{"compound": "TiCr5Ga2", "space_group": "P-4m2", "system": "at 300 K", "method": "r²SCAN", "remark": "metallic, and in good metals electrons carry most of the heat; the lattice part leaves out scattering by electrons, so may be too high", "a-axis lattice thermal conductivity of a single 100 nm grain [W/(m·K)]": 9.9, "κ_L along b in a single 100 nm grain [W/(m·K)]": 9.9, "κ_L along c in a single 100 nm grain [W/(m·K)]": 8.9}
{"compound": "tetragonal AgCd2InS4", "space_group": "I-42m", "system": "temperature: 300 K", "method": "r2SCAN+rVV10", "a-axis lattice thermal conductivity of a single 100 nm grain [W/(m·K)]": 1.3, "κ_L along b in a single 100 nm grain [W/(m·K)]": 1.3, "κ_L along c in a single 100 nm grain [W/(m·K)]": 1.4}
{"compound": "tetragonal KBS2O8", "space_group": "P4/ncc", "system": "temperature: 600 K", "method": "r²SCAN", "a-axis lattice thermal conductivity of a single 100 nm grain [W/(m·K)]": 0.71, "κ_L along b in a single 100 nm grain [W/(m·K)]": 0.71}
{"compound": "orthorhombic Mg3FeSi2O8", "space_group": "Pmc2_1", "system": "temperature: 600 K", "method": "r2SCAN+U", "a-axis lattice thermal conductivity of a single 100 nm grain [W/(m·K)]": 4.0, "κ_L along b in a single 100 nm grain [W/(m·K)]": 4.0, "κ_L along c in a single 100 nm grain [W/(m·K)]": 2.2}
{"compound": "BiFe(BO3)2", "space_group": "R-3", "system": "at 300 K", "method": "r2SCAN+U", "a-axis lattice thermal conductivity of a single 100 nm grain [W/(m·K)]": 3.8, "κ_L along b in a single 100 nm grain [W/(m·K)]": 3.8, "κ_L along c in a single 100 nm grain [W/(m·K)]": 3.0}
{"compound": "YAgSeS", "space_group": "P21", "system": "at 300 K", "method": "r²SCAN", "a-axis lattice thermal conductivity of a single 100 nm grain [W/(m·K)]": 0.99, "κ_L along b in a single 100 nm grain [W/(m·K)]": 1.2, "κ_L along c in a single 100 nm grain [W/(m·K)]": 1.1}
{"compound": "orthorhombic YBO3 (yttrium borate)", "space_group": "Cmcm", "system": "temperature: 300 K", "method": "r²SCAN", "a-axis lattice thermal conductivity of a single 100 nm grain [W/(m·K)]": 3.9, "κ_L along b in a single 100 nm grain [W/(m·K)]": 4.3, "κ_L along c in a single 100 nm grain [W/(m·K)]": 6.1}
{"compound": "In2SnO5", "space_group": "Pnma", "system": "at 300 K", "method": "r²SCAN", "a-axis lattice thermal conductivity of a single 100 nm grain [W/(m·K)]": 2.0, "κ_L along b in a single 100 nm grain [W/(m·K)]": 1.8, "κ_L along c in a single 100 nm grain [W/(m·K)]": 1.5}
{"compound": "monoclinic CaLaAgTe3", "space_group": "P2_1/m", "system": "temperature: 300 K", "method": "r2SCAN+rVV10", "a-axis lattice thermal conductivity of a single 100 nm grain [W/(m·K)]": 0.83, "κ_L along b in a single 100 nm grain [W/(m·K)]": 1.6, "κ_L along c in a single 100 nm grain [W/(m·K)]": 0.70}
{"compound": "trigonal CaMn2Sb2", "space_group": "P-3m1", "system": "temperature: 300 K", "method": "r2SCAN+rVV10", "a-axis lattice thermal conductivity of a single 100 nm grain [W/(m·K)]": 3.9, "κ_L along b in a single 100 nm grain [W/(m·K)]": 3.9, "κ_L along c in a single 100 nm grain [W/(m·K)]": 3.5}
{"compound": "monoclinic MnB2O4", "space_group": "C2/c", "system": "temperature: 300 K", "method": "r2SCAN+U", "a-axis lattice thermal conductivity of a single 100 nm grain [W/(m·K)]": 5.1, "κ_L along b in a single 100 nm grain [W/(m·K)]": 8.0, "κ_L along c in a single 100 nm grain [W/(m·K)]": 11}
{"compound": "rhombohedral BP (boron phosphide)", "space_group": "R-3m", "system": "temperature: 300 K", "method": "r²SCAN", "a-axis lattice thermal conductivity of a single 100 nm grain [W/(m·K)]": 100, "κ_L along b in a single 100 nm grain [W/(m·K)]": 100, "κ_L along c in a single 100 nm grain [W/(m·K)]": 76}
{"compound": "beta-calcium nitride", "system": "temperature: 600 K", "method": "r²SCAN", "a-axis lattice thermal conductivity of a single 100 nm grain [W/(m·K)]": 2.9, "κ_L along b in a single 100 nm grain [W/(m·K)]": 2.9, "κ_L along c in a single 100 nm grain [W/(m·K)]": 3.4}
{"compound": "monoclinic Ba4O3F2", "space_group": "C2/m", "system": "temperature: 300 K", "method": "r²SCAN", "a-axis lattice thermal conductivity of a single 100 nm grain [W/(m·K)]": 1.1, "κ_L along b in a single 100 nm grain [W/(m·K)]": 1.8, "κ_L along c in a single 100 nm grain [W/(m·K)]": 1.1}
{"compound": "CsScGeS3", "space_group": "P21/m", "system": "at 600 K", "method": "r2SCAN+rVV10", "a-axis lattice thermal conductivity of a single 100 nm grain [W/(m·K)]": 0.47, "κ_L along b in a single 100 nm grain [W/(m·K)]": 1.4, "κ_L along c in a single 100 nm grain [W/(m·K)]": 0.54}
{"compound": "monoclinic MnO(SeO4)", "space_group": "C2/c", "system": "temperature: 600 K", "method": "r2SCAN+U", "a-axis lattice thermal conductivity of a single 100 nm grain [W/(m·K)]": 2.6, "κ_L along b in a single 100 nm grain [W/(m·K)]": 2.8, "κ_L along c in a single 100 nm grain [W/(m·K)]": 4.5}
{"compound": "monoclinic Y4GeTe4", "space_group": "C2/m", "system": "temperature: 300 K", "method": "r2SCAN+rVV10", "a-axis lattice thermal conductivity of a single 100 nm grain [W/(m·K)]": 2.1, "κ_L along b in a single 100 nm grain [W/(m·K)]": 4.0, "κ_L along c in a single 100 nm grain [W/(m·K)]": 2.1}
{"compound": "orthorhombic MgCd2ZnO4", "space_group": "Imma", "system": "temperature: 300 K", "method": "r²SCAN", "a-axis lattice thermal conductivity of a single 100 nm grain [W/(m·K)]": 3.6, "κ_L along b in a single 100 nm grain [W/(m·K)]": 3.2, "κ_L along c in a single 100 nm grain [W/(m·K)]": 3.0}
{"compound": "monoclinic lanthanum oxyorthosilicate", "system": "temperature: 600 K", "method": "r²SCAN", "a-axis lattice thermal conductivity of a single 100 nm grain [W/(m·K)]": 1.3, "κ_L along b in a single 100 nm grain [W/(m·K)]": 1.2, "κ_L along c in a single 100 nm grain [W/(m·K)]": 1.1}
{"compound": "CoTi2O2(PO4)2", "space_group": "P21/c", "system": "at 600 K", "method": "r2SCAN+U", "a-axis lattice thermal conductivity of a single 100 nm grain [W/(m·K)]": 2.6, "κ_L along b in a single 100 nm grain [W/(m·K)]": 2.3, "κ_L along c in a single 100 nm grain [W/(m·K)]": 2.5}
{"compound": "monoclinic LiHoP4O12 (lithium holmium tetraphosphate)", "space_group": "C2/c", "system": "temperature: 300 K", "method": "r²SCAN", "a-axis lattice thermal conductivity of a single 100 nm grain [W/(m·K)]": 2.2, "κ_L along b in a single 100 nm grain [W/(m·K)]": 2.2, "κ_L along c in a single 100 nm grain [W/(m·K)]": 1.9}
{"compound": "orthorhombic Cd3TeSe2", "space_group": "Fdd2", "system": "temperature: 300 K", "method": "r2SCAN+rVV10", "a-axis lattice thermal conductivity of a single 100 nm grain [W/(m·K)]": 1.6, "κ_L along b in a single 100 nm grain [W/(m·K)]": 1.4, "κ_L along c in a single 100 nm grain [W/(m·K)]": 1.6}
{"compound": "orthorhombic dicalcium silicide", "space_group": "Pnma", "system": "temperature: 600 K", "method": "r²SCAN", "a-axis lattice thermal conductivity of a single 100 nm grain [W/(m·K)]": 1.1, "κ_L along b in a single 100 nm grain [W/(m·K)]": 1.2, "κ_L along c in a single 100 nm grain [W/(m·K)]": 1.3}
{"compound": "tetragonal EuBi2O4Cl", "space_group": "P4/mmm", "system": "temperature: 600 K", "method": "r²SCAN", "a-axis lattice thermal conductivity of a single 100 nm grain [W/(m·K)]": 4.2, "κ_L along b in a single 100 nm grain [W/(m·K)]": 4.2, "κ_L along c in a single 100 nm grain [W/(m·K)]": 0.61}